Computed values

| compound | symmetry | theory | formation energy per atom [eV atom⁻¹] |
|---|---|---|---|
| Hf1 Pd4 Ti1 Zn2 | P4/mmm, #123 | r²SCAN | -0.64 |
| At6 Ga2 Pb1 | R3, #146 | r2SCAN+rVV10 | -0.43 |